Calculated properties

Formula; Space group; Case; Theory; Remark; Result
Im-3 IrAs3(110) on F-43m BeS(110); -; -; r²SCAN+rVV10 with HSE06 band edges; -; "valence offset (film less substrate) 2.89 eV; conduction offset (film less substrate) -0.46 eV"
Cd2Ge2AsP3; C2; -; GW (G₀W₀@r²SCAN); -; calculated band gap 1.33 eV
FeMn2Ge3; Cmmm; -; PET-OMat-S (machine-learned potential); -; volume 14.9 Å³ per atom
beta-Ga2O3; C2/m; Sn_Ga–Cl_O center; HSE06; -; net spin moment (charge +2) 0 μB
Al2Pt8Fe; C2/m; -; r2SCAN; -; net moment 0.37 μB per atom
RuCs2ClBr5; I4mm; -; PET-OMat-S (machine-learned potential); -; "shear modulus (Hill average) 5.09 GPa; Young's modulus (Hill average) 12.65 GPa; elastic constant C11 15.33 GPa; elastic constant C12 2.64 GPa; elastic constant C13 5.86 GPa; elastic constant C33 14.16 GPa"
InBiSe; Pnma; -; r²SCAN+rVV10; -; "mean Bader basin volume (Bi) 36.0 Å³; mean Bader basin volume (In) 23.1 Å³; mean Bader basin volume (Se) 32.8 Å³"
RbTlHfS3; P21/m; -; r²SCAN+SOC; -; "valence spin splitting 0.00 meV; valence spin splitting coefficient α 0.00 eV Å; conduction spin splitting 0.00 meV; conduction spin splitting coefficient α 0.00 eV Å"
melt-quenched amorphous TiO2; -; point defect Cu_Ti, averaged over sites; HSE06; "this method missed its lab check; a learned potential made the glass"; "vertical level above valence band (charge 0 to -1) 4.08 eV; vertical level above valence band (charge -1 to -2) 2.41 eV; vertical level below conduction band (charge -1 to -2) 1.83 eV; vertical level above valence band (charge -2 to -1) 0.30 eV; vertical level below conduction band (charge -2 to -1) 3.94 eV"
CrMo2V5; Pbam; -; r2SCAN; -; largest spin moment within a sphere 1.04 μB
CsCl-type AlNi; -; -; r2SCAN; -; "strongest Raman line efficiency 0 ×10⁻⁹ per cm per sr; total Raman efficiency 0 ×10⁻⁹ per cm per sr"
Co15B16As; Cm; -; r2SCAN; -; "density 7.52 g/cm³; energy above competing phases 171 meV/atom; cohesive energy 5.51 eV/atom; states at Fermi level 0.36 per eV per atom"
CuTlGeS4; I-4; -; PBEsol; -; "elastic constant C13 32.37 GPa; elastic constant C33 53.11 GPa; elastic constant C44 28.84 GPa; Poisson's ratio (Hill average) 0.284; longitudinal speed of sound in a polycrystal 3.549 km/s; transverse speed of sound in a polycrystal 1.950 km/s"
BaP2F12; P-4m2; -; r²SCAN and r²SCAN+rVV10; -; highest polar longitudinal frequency 952 cm-1
CuHg2AlTe4; I-4; -; r²SCAN+rVV10; -; volume 30.6 Å³ per atom
BiPd; P63/mmc; (20-21)-oriented surface; r2SCAN; perhaps lowered by a distortion; surface energy 0.69 J/m²
K2Tl2MnO6; C2/m; -; r2SCAN; -; "hole mass (along b) 2.5 m_e; hole mass (at 2° from the normal to the bc plane) 7.0 m_e; hole mass (at 2° from c) 16 m_e"
La3Pt2; R-3m; -; r²SCAN+rVV10; -; "colour CIELAB (L*) 82; colour CIELAB (a*) -5; colour CIELAB (b*) 16; colour CIELAB (C*) 17"
LaNiPdSn2; P4/nmm; -; r2SCAN; -; "states at the Fermi level per eV per atom of its element (La 5d) 0.83; states at the Fermi level per eV per atom of its element (La 4f) 0.088; states at the Fermi level per eV per atom of its element (Ni 3d) 0.78; states at the Fermi level per eV per atom of its element (Pd 4d) 0.21; states at the Fermi level per eV per atom of its element (Sn 5s) 0.048; states at the Fermi level per eV per atom of its element (Sn 5p) 0.42"
FeMn3Sc2; P63/mmc; double counting: fixed, bands: pbesol, kelvin: 600; PBEsol+DMFT at 600 K with a fixed double counting; -; magnetic ions' share of the states at the poorer edge of the gap by DMFT, taken as 0 if there is no gap or a wide band sets it 0.00 %
SnHf3O8; P2; -; r2SCAN; -; elastic constant (C46) -3.8 GPa
La2CoMnO6; P21/c; at 300 K; r²SCAN+U; -; "lattice thermal conductivity within one 100 nm grain (a) 3.2 W/(m K); lattice thermal conductivity within one 100 nm grain (b) 3.0 W/(m K); lattice thermal conductivity within one 100 nm grain (c) 3.0 W/(m K)"
Mg5CoO6; C2/m; -; r²SCAN+U; -; "rms displacement at 298 K (Mg, a) 0.064 Å; rms displacement at 298 K (Mg, b) 0.064 Å; rms displacement at 298 K (Mg, c) 0.064 Å; rms displacement at 298 K (Co, a) 0.062 Å; rms displacement at 298 K (Co, b) 0.059 Å; rms displacement at 298 K (Co, c) 0.060 Å"
NbPd2Au2; C2/m; -; r2SCAN; -; "mean Bader basin volume (Nb) 12.8 Å³; mean Bader basin volume (Pd) 15.9 Å³; mean Bader basin volume (Au) 18.1 Å³"
HfCaN2; R-3m; -; r²SCAN+SOC; -; "valence spin splitting 0.00 meV; valence spin splitting coefficient α 0.00 eV Å; conduction spin splitting 0.00 meV; conduction spin splitting coefficient α 0.00 eV Å"
o'-P2O5; Pnma; at 300 K; r²SCAN+rVV10; -; "cubic forces at classical thermal displacements percent of harmonic 13; four phonon percent of heat carrying phonons scattering 13; tunnelling percent of conductivity 4"
HfCa3Si2O9; P21/c; -; r²SCAN+U ΔSCF, scaled to measurement; -; estimated energy of Ce³⁺'s lowest 4f-5d absorption 3.36 eV
CaZr2Ir2; I4/mmm; -; r2SCAN; -; "reflectance (450 nm) 39 %; reflectance (550 nm) 42 %; reflectance (633 nm) 41 %; reflectance (650 nm) 42 %"
Co4TbB4; P42/nmc; (100)-oriented surface, outermost layer B, subsurface a half layer of Co and TbCo2B2; r2SCAN; -; work function 4.44 eV
ScHfN2; P63/mmc; -; r2SCAN; -; "resistivity from phonons at 300 K (in the basal plane) 26.51 μΩ cm; resistivity from phonons at 300 K (along c) 13.27 μΩ cm; electron-phonon coupling constant λ 0.468; electrons' mean free path at 300 K 6.854 nm"
Ti8Ir2Ga; C2/m; (110) surface, 12.3 Å film; PBEsol; -; work function 3.52 eV
Co2O5P; C2/c; -; r²SCAN+U; -; "electron density of states mass 9.4 m_e; effective density of conduction states at 300 K 7.3e+20 per cm³; distance to the next conduction band of its spin 0.05 eV; hole mass 2.2 m_e; hole density of states mass 3.8 m_e; effective density of valence states at 300 K 1.9e+20 per cm³"